compound; symmetry; functional; result
Ba5Pd2O9; P321; r²SCAN; "unit-cell volume 793.9 Å³; number of formula units Z 3"
Al3 Rh1 Ru2; No. 164; GGA-PBE; unit cell volume (Z = 1) 81.02 Å³
Ag1 Ga2 Na1 Te4; No. 82; GGA-PBEsol; conventional cell volume (16 atoms) 506.8 Å³
Mn1 O1; No. 31; r2SCAN+U; "unit cell volume 216.6 Å³; number of atoms in the cell 16"
Co1 Ti7; No. 229; r2SCAN+rVV10; "unit cell volume 251.4 Å³; number of atoms in the cell 16"
As1 Mg1 Sb1; No. 24; GGA-PBEsol; unit-cell volume (Z = 4) 316.1 Å³
Ag2 Mg1 S4 Si1; No. 121; r²SCAN; "unit cell volume 347.0 Å³; number of atoms in the cell 16"
Al1 As1 La1 P1; No. 160; r2SCAN+D3(BJ)-ATM; "unit cell volume (hexagonal axes) 688.0 Å³; number of formula units Z 6"
stillwellite-type CaBPO₅; -; r²SCAN; "volume of the unit cell (Z = 3) 255.7 Å³; volume per atom 10.65 Å³"
Au1 Co1 Sn8; No. 21; GGA-PBE; volume of the conventional unit cell (Z = 2) 499.6 Å³
Al4 N5 Y1; No. 139; PET-OMat-S (machine-learned potential); conventional cell volume (20 atoms) 201.6 Å³
Ag1 As2 In3 S2; No. 115; vdW-DF-C09; "unit cell volume (8 atoms) 213.3 Å³; volume per atom 26.67 Å³"
As1 Eu3 N1; No. 221; r²SCAN; "volume of the conventional unit cell 118.9 Å³; number of formula units Z 1; volume per atom 23.79 Å³"
Ba2 Pt1 Se1; No. 123; GGA-PBEsol; cell volume V (Z = 1) 132.3 Å³
Al2 Ir1 Pt1; No. 225; GGA-PBEsol; "volume of the conventional unit cell (Z = 4) 222.3 Å³; volume per atom 13.89 Å³"
Au1 Ni4; No. 71; GGA-PBEsol; volume of the unit cell (10 atoms) 117.8 Å³